{"compound": "CaNb2O6", "space_group": "Pbcn", "method": "r²SCAN", "bulk elastic modulus [GPa]": 108}
{"compound": "CaPd2Ag4", "space_group": "I4/mmm", "method": "r²SCAN", "mean Bader basin volume V_Bader of Ca [Å^3]": 13.7, "mean Bader basin volume V_Bader of Pd [Å^3]": 18.6, "mean Bader basin volume V_Bader of Ag [Å^3]": 19.6}
{"compound": "GePS", "space_group": "Pnna", "method": "HSE", "computed VBM–CBM gap [eV]": 2.49}
{"compound": "NbAgCu4", "space_group": "F-43m", "method": "r²SCAN", "density [g/cm³]": 9.470, "nearest-neighbor distance averaged over all atoms [Å]": 2.555, "cell length a [Å]": 6.833, "mean distance between the silver site and the 16 closest atoms [Å]": 2.864}
{"compound": "Sc4Ir2Au", "space_group": "R-3m", "method": "r²SCAN", "elastic stiffness C11 [GPa]": 188, "elastic stiffness C12 [GPa]": 99.9, "elastic stiffness C13 [GPa]": 96.6, "elastic stiffness C33 [GPa]": 183, "elastic stiffness C44 [GPa]": 60.0, "elastic stiffness C14 [GPa]": 13.2}
{"compound": "C19H17ClO", "space_group": "P21", "method": "r²SCAN", "r²SCAN energy gap without spin-orbit interaction [eV]": 3.36}
{"compound": "awaruite (FeNi3)", "system": "(110) surface, top layer half a layer of Ni, then FeNi", "method": "r²SCAN", "mean tensile surface stress (τ11 + τ22)/2 [N/m]": 1.7}
{"compound": "NaCd4As3 (10-17) surface", "space_group": "R-3m", "method": "r²SCAN", "remark": "perhaps lowered by a distortion", "specific surface energy [J/m²]": 0.43}
{"compound": "ordered Cs2.5Rb0.5Bi", "space_group": "P-6m2", "method": "r²SCAN+rVV10", "average Bader charge of Cs [e]": 0.62, "average Bader charge of Rb [e]": 0.66, "average Bader charge of Bi [e]": -1.87}
{"compound": "Np2H2IBr3", "space_group": "P3m1", "method": "r²SCAN+rVV10", "NN Np–H separation [Å]": 2.31, "NN Np–Br separation [Å]": 3.01, "NN H–I separation [Å]": 3.15}
{"compound": "SrUP2S8", "space_group": "P42/mbc", "method": "r²SCAN+rVV10", "E_above_hull [meV/atom]": 0.0, "cohesive energy (E_coh) [eV/atom]": 4.42, "density [g/cm³]": 3.68, "formation energy with SOC [eV/atom]": -1.111}
{"compound": "EuCd2As2", "space_group": "P-3m1", "method": "r²SCAN+rVV10", "principal EFG component Vzz at the As site [×10²¹ V/m²]": -0.32, "EFG asymmetry parameter η at the As site": 0.00, "absolute value of eQV_zz/h at the arsenic nucleus [MHz]": 2.39, "highest pure quadrupole resonance frequency of arsenic [MHz]": 1.20}
{"compound": "KMnScTe3", "space_group": "Cmcm", "method": "r²SCAN+rVV10", "electron effective mass m* [m₀]": 1.60}
{"compound": "CuAgAu3", "space_group": "C2/m", "method": "r²SCAN", "average volume per atom [Å3/atom]": 16.6}
{"compound": "LaSnSe", "space_group": "P4/nmm", "method": "r²SCAN+rVV10", "La 5d partial density of states at the Fermi level per eV per La atom": 0.63, "La 4f partial density of states at the Fermi level per eV per La atom": 0.079, "Sn 5s partial density of states at the Fermi level per eV per Sn atom": 0.047, "Sn 5p partial density of states at the Fermi level per eV per Sn atom": 0.69, "Se 4p partial density of states at the Fermi level per eV per Se atom": 0.066}
{"compound": "Au2SbTe", "space_group": "R-3m", "system": "(11-20) surface, 8.1 Å film", "method": "DFT-LDA", "remark": "doubtful", "electronic DOS in a window of about ±0.2 eV centered on the Fermi energy [states/eV per atom]": 0.517}
{"compound": "HfZr3Sn2As2", "space_group": "P3m1", "method": "r²SCAN-L", "ΔHf [eV/atom]": -0.77}
{"compound": "LaPt2Zn2", "space_group": "P4/mmm", "method": "r²SCAN", "remark": "metallic, and in good metals electrons carry most of the heat", "κe (Wiedemann–Franz, 300 K) [W m⁻¹ K⁻¹]": 36, "bulk/shear modulus ratio": 3.66, "P-wave velocity VP [km s⁻¹]": 3.83, "sound velocity vT (shear mode) [km s⁻¹]": 1.71, "Debye velocity [km s⁻¹]": 1.93, "TD [K]": 214, "lower limit of lattice thermal conductivity [W m⁻¹ K⁻¹]": 0.56}
{"compound": "Mg7Ag3", "space_group": "C2/m", "method": "r²SCAN", "plasma frequency [eV]": 6.32, "rms electron group velocity at EF [×10⁵ m/s]": 10.7, "ρλ [×10⁻¹⁶ Ω m²]": 14.0, "smallest intraband plasma frequency [eV]": 6.04, "plasma frequency along the direction where it is highest [eV]": 6.79, "resistivity × MFP along the best axis [×10⁻¹⁶ Ω m²]": 12.3}
{"compound": "MgAg2", "space_group": "I4/mmm", "method": "r²SCAN", "density of states at the Fermi level [per eV per atom]": 0.29}
{"compound": "ZnAlPSe", "space_group": "R3m", "system": "T = 300 K", "method": "r²SCAN", "median free path ℓ of the phonons that carry heat [nm]": 140, "median group velocity of heat-carrying phonons [km s⁻¹]": 2.9, "median heat-carrier lifetime [ps]": 53}
{"compound": "CaIrInSn", "space_group": "Amm2", "method": "r²SCAN", "remark": "metallic, and in good metals electrons carry most of the heat", "bulk/shear modulus ratio": 2.06, "P-wave velocity VP [km s⁻¹]": 3.93, "sound velocity vT (shear mode) [km s⁻¹]": 2.13, "Debye velocity [km s⁻¹]": 2.38, "TD [K]": 252, "lower limit of lattice thermal conductivity [W m⁻¹ K⁻¹]": 0.58}
{"compound": "CaWF5", "space_group": "C2/c", "method": "r²SCAN+U shifted to the HSE06 gap", "refractive index n (λ → ∞)": 1.52, "ε∞": 2.31, "589 nm refractive index": 1.53, "zero-frequency electronic birefringence Δn(0)": 0.014, "optical birefringence at 589 nm": 0.016, "νd": 55}
{"compound": "LiHfAl6", "space_group": "P4/mmm", "method": "r²SCAN", "average volume per atom [Å3/atom]": 16.4}